Within DFT (r2SCAN), tetragonal scandium silver copper fluoride ScAgCu2F8 [#82] is found to have a volume of the unit cell (24 atoms) of 292.7 Å³.

cubic In8As7P [#216] was studied in r2SCAN+rVV10, where its unit cell volume equals 1777 Å³, its number of atoms in the cell equals 64 and its volume per atom equals 27.77 Å³.

Within r2SCAN+D3(BJ), rhombohedral Al4SiGe3O14 [#166] is found to have a cell volume (hexagonal axes) of 589.7 Å³ and a number of formula units Z of 3.

Within SevenNet-l3i5+D3(BJ) (machine-learned potential), rhombohedral lanthanum lutetium oxide LaLuO3 [#167] is found to have a conventional cell volume (hexagonal axes, 30 atoms) of 436.2 Å³ and a volume per atom of 14.54 Å³.

hexagonal tantalum vanadium nitride TaVN2 [#174] was studied in DFT-PBE, where its unit cell volume equals 127.8 Å³ and its number of formula units Z equals 3.

monoclinic Mg2Sr2SiGe [#11] was studied in PET-OMAD-S (machine-learned potential), where its volume of the unit cell (12 atoms) equals 303.4 Å³ and its volume per atom equals 25.28 Å³.

Within r2SCAN+rVV10, monoclinic copper zirconium sulfide Cu2ZrS3 [#12] is found to have a volume of the conventional unit cell of 441.6 Å³ and a number of formula units Z of 4.

rhombohedral Fe-Pd-Al compound FePd2Al4 [#166] was studied in PET-OMat-S (machine-learned potential), where its volume of the unit cell (hexagonal axes) equals 312.8 Å³ and its number of atoms in the cell equals 21.

trigonal Cd6K3Rb3As5P [#157] was studied in DFT-PBEsol, where its volume of the unit cell (Z = 1) equals 538.6 Å³.

alpha-GeS was studied in r2SCAN+D3 (remark: D3 may have made this false), where its unit-cell volume (Z = 4) equals 172.7 Å³.

phase II CsNO3 was studied in PBE+D3, where its conventional cell volume equals 816.7 Å³ and its number of atoms in the cell equals 45.

orthorhombic palladium copper germanide Pd6Cu5Ge [#65] was studied in PET-OMAD-S (machine-learned potential), where its unit cell volume equals 315.8 Å³, its number of atoms in the cell equals 24 and its volume per atom equals 13.16 Å³.

triclinic molybdenum tungsten telluride MoW3Te8 [#2] was studied in rVV10, where its unit-cell volume (24 atoms) equals 648.4 Å³.

Within BEEF-vdW, AgAlO2 [P63/mmc] is found to have a unit cell volume (8 atoms) of 92.26 Å³.

hexagonal lithium copper hydride LiCuH2 [#194] was studied in DFT-PBE, where its cell volume equals 59.02 Å³ and its number of formula units Z equals 2.

monoclinic Pt-Cu compound Pt3Cu4 [#12] was studied in EAM (force field), where its conventional cell volume equals 175.6 Å³ and its number of formula units Z equals 2.